MgIn2Se4 (magnesium indium selenide) (space group I-42m); PBEsol on HSE06 bands + SOC; directionally averaged electron mobility at room temperature: 418.1 cm²/(V s); ab-plane electron mobility μe at room temperature: 424.5 cm²/(V s); electron mobility along the c axis at room temperature: 405.2 cm²/(V s); orientation-averaged mobility of holes at room temperature: 38.56 cm²/(V s); hole mobility within the (001) plane at room temperature: 43.19 cm²/(V s); hole mobility along the c axis at room temperature: 29.31 cm²/(V s)
ordered MgS0.5Se0.5 (space group R-3m); PBEsol on HSE06 bands + SOC; directionally averaged electron mobility at room temperature: 138.5 cm²/(V s); ab-plane electron mobility μe at room temperature: 139.2 cm²/(V s); electron mobility along the c axis at room temperature: 137.2 cm²/(V s); orientation-averaged mobility of holes at room temperature: 34.49 cm²/(V s); hole mobility within the (001) plane at room temperature: 48.72 cm²/(V s); hole mobility along the c axis at room temperature: 6.037 cm²/(V s)